| formula | symmetry | system | theory | remark | computed energy gap [eV] | observed |
|---|---|---|---|---|---|---|
| Ag2 Ge1 La1 Si1 | I4mm | - | hybrid DFT (HSE06) | - | 0.00 | - |
| C16H2Br2F10N4 | P-1 | under an applied pressure of 4 GPa | HSE06+D3 | - | 2.54 | - |
| L12 Ni3Mn | Pm-3m | - | HISS | - | 0.00 | band gap 0 eV (ordered fcc, metallic, no gap) |
| rock-salt BaO | Fm-3m | - | DFT (r2SCAN) | - | 2.38 | band gap 4.0 eV (rocksalt) |
| chromium iridium selenide CrIrSe | Cmcm | lattice fixed to that of CrIrTe | vdW-DF2 | - | 0.00 | - |
| sodium promethium chloride Na3PmCl6 | R3 | - | r2SCAN+rVV10 | 4f levels left out | 5.64 | - |
| CsBa2ReO6 | R-3 | - | hybrid DFT (HSE06) | - | 3.43 | - |
| barium yttrium protactinium oxide Ba2YPaO6 | C2/m | - | hybrid DFT (HSE06) | - | 5.45 | - |
| Hf1 Mg1 O6 Te1 | P312 | - | hybrid DFT (HSE06) | - | 5.10 | - |
| Al2 Ge1 Li2 O6 | C2/m | - | hybrid DFT (HSE06) | - | 6.74 | - |
| yttrium rhodium germanide Y3Rh2Ge7 | Cmmm | - | DFT (r2SCAN) | - | 0.00 | - |
| C11H14N4O2 | P1 | - | hybrid DFT (HSE06) | - | 5.76 | - |